Calculated properties

According to HSE06, intermetallic PdAuCuSn2 [P3m1] has a lowest optical-branch frequency at the BZ center (negative for an imaginary mode) of 42.80 cm-1.
According to HSE06 with spin–orbit coupling, negative charge carriers (e⁻) in La4O4Se3 [Amm2] has a S at carrier concentration 1e+18 cm⁻³ and T = 300 K of -461 μV/K, a S at carrier concentration 1e+19 cm⁻³ and T = 300 K of -269 μV/K, a S at carrier concentration 1e+20 cm⁻³ and T = 300 K of -119 μV/K and a S at carrier concentration 1e+21 cm⁻³ and T = 300 K of -40 μV/K.
At the r2SCAN level, calcium nickel platinum germanide (Ca2NiPt4Ge3) [P-4m2] shows an EFG tensor eigenvalue Vzz for Ca of 1.24 ×10²¹ V/m², a (Vxx − Vyy)/Vzz at the Ca site of 0.39, a Ca NQCC (absolute value) of 1.22 MHz, a position of the highest-frequency peak in the calcium NQR spectrum of 0.258 MHz, an EFG tensor eigenvalue Vzz for Ni of -3.61 ×10²¹ V/m² and a (Vxx − Vyy)/Vzz at the Ni site of 0.00.
According to r2SCAN, CaCO3-IIIb has an E_above_hull of 0.0 meV/atom, a cohesive energy of 6.07 eV/atom and a mass per unit volume of 2.85 g/cm^3. Experimentally, CaCO3 (R-3c) has a cohesive energy of 2849.3 kJ/mol (298 K, enthalpy of atomisation at 298.15 K). Experimentally, CaCO3 (calcite, R-3c) has a density of 2.72 g/cm³ (specific gravity).
At the r2SCAN level, intermetallic Ca2Cu5Al12 [R-3m] shows an ωp of 4.26 eV, an RMS Fermi velocity of 6.09 ×10⁵ m/s, a figure of merit ρ0λ of 17.9 ×10⁻¹⁶ Ω m², a lowest Drude plasma frequency of 3.51 eV, a maximum Drude plasma frequency of 5.47 eV and a product of resistivity and electron mean free path along the most favourable axis of 11.9 ×10⁻¹⁶ Ω m².
At the HSE06 level, Rb2TeBrCl3I2 [Cm] (remark: doubtful) shows an electron effective mass m* of 0.72 m_e.
At the HSE06 level, Sc2Ge2O7 [Fd-3m] shows a theoretical minimum direct band gap of 5.71 eV.
At the r2SCAN level, intermetallic Zr3Al [Pmmn] shows an occupation n_4d per Zr atom of 3.1, a band center ε_4d − EF of occupied Zr states of -1.47 eV, an occupation n_3p per Al atom of 2.4 and a band center ε_3p − EF of occupied Al states of -2.27 eV.